Calculated properties

With HSE06, we obtain for holes in HoH3 (P-3c1) a Seebeck coefficient at 900 K and a carrier concentration of 1e+18 cm⁻³ of 36 μV/K, a Seebeck coefficient at 900 K and a carrier concentration of 1e+19 cm⁻³ of 135 μV/K and a Seebeck coefficient at 900 K and a carrier concentration of 1e+20 cm⁻³ of 123 μV/K.